DFT results

At the PBEsol, harmonic, at constant volume level, PbMgO$_{3}$ (R3c) shows an isochoric heat capacity at T = 298 K from harmonic lattice dynamics (DFT-PBEsol) of 99.5 J/(mol K).

At the PBEsol, harmonic, at constant volume level, HfIrSn (F-43m) shows an isochoric heat capacity at T = 298 K from harmonic lattice dynamics (DFT-PBEsol) of 72.6 J/(mol K).

At the PBEsol, harmonic, at constant volume level, ReAlGe (I4mm) (element: Ge) shows an isochoric heat capacity at T = 298 K from harmonic lattice dynamics (DFT-PBEsol) of 67.2 J/(mol K).

At the PBEsol, harmonic, at constant volume level, MgRh2Al (Fm-3m) shows an isochoric heat capacity at T = 298 K from harmonic lattice dynamics (DFT-PBEsol) of 89.2 J/(mol K).

According to PBEsol, harmonic, at constant volume, MgGa$_{2}$ (P6$_{3}$/mmc) (at: M) has an isochoric heat capacity at T = 298 K from harmonic lattice dynamics (DFT-PBEsol) of 71.4 J/(mol K).

At the PBEsol, harmonic, at constant volume level, Ca$_{3}$Y$_{5}$As$_{4}$ (R$\bar{3}$m) (element: Ca) shows an isochoric heat capacity at T = 298 K from harmonic lattice dynamics (DFT-PBEsol) of 287 J/(mol K).

At the PBEsol, harmonic, at constant volume level, Ta$_{2}$MoH$_{2}$ (Imm2) (element: H) shows an isochoric heat capacity at T = 298 K from harmonic lattice dynamics (DFT-PBEsol) of 75.5 J/(mol K).

At the PBEsol, harmonic, at constant volume level, La$_{2}$O$_{2}$(C$_{4}$O$_{4}$) (C2/m) shows an isochoric heat capacity at T = 298 K from harmonic lattice dynamics (DFT-PBEsol) of 196 J/(mol K).

According to PBEsol, harmonic, at constant volume, RbKNaSb (F-43m) (element: Na) has an isochoric heat capacity at T = 298 K from harmonic lattice dynamics (DFT-PBEsol) of 98.0 J/(mol K).

At the PBEsol, harmonic, at constant volume level, CdB$_{2}$O$_{4}$ (Ama2) shows an isochoric heat capacity at T = 298 K from harmonic lattice dynamics (DFT-PBEsol) of 100.1 J/(mol K).

At the PBEsol, harmonic, at constant volume level, DyPdSb (P6$_{3}$mc) shows an isochoric heat capacity at T = 298 K from harmonic lattice dynamics (DFT-PBEsol) of 72.6 J/(mol K).

According to PBEsol, harmonic, at constant volume, ErPO4 (I41/amd) has an isochoric heat capacity at T = 298 K from harmonic lattice dynamics (DFT-PBEsol) of 100.2 J/(mol K).